Computed values

Compound	Symmetry	Functional	Spectral width of the hyperbolic regime [eV]	Average imaginary part of the interband relative permittivity (800–2500 nm)
Mg3Pd2AgIn3	P-62m	r2SCAN	0.00	48
La$_{2}$Mg$_{4}$NiPd	No. 38	r2SCAN	0.00	36
Ba$_{2}$Pd$_{4}$InAs$_{3}$	No. 115	r2SCAN	0.00	30
Pt$_{6}$Zn$_{8}$Ga	No. 148	r2SCAN	0.00	39
Ba$_{2}$MgPt$_{2}$In$_{3}$	No. 8	r2SCAN	0.00	32
Ag$_{4}$Au$_{2}$Bi$_{3}$	No. 12	r2SCAN	0.00	48
Mg$_{2}$Ag$_{4}$In$_{3}$	No. 166	r2SCAN	0.00	30
ScPd$_{6}$Au$_{5}$	No. 71	r2SCAN	0.00	35